Calculated properties

Formula, Space group, Functional, Result
SrNi2Ge, P63/mmc, r2SCAN, conventional cell volume (Z = 2) 152.2 Å³
WSiC2, P3m1, r2SCAN, conventional cell volume 91.90 Å³; number of formula units Z 2
Si12B13O24N13, P-6, r2SCAN, conventional cell volume (62 atoms) 779.3 Å³
ScTiCo4, F-43m, r2SCAN, conventional cell volume 297.7 Å³; number of formula units Z 4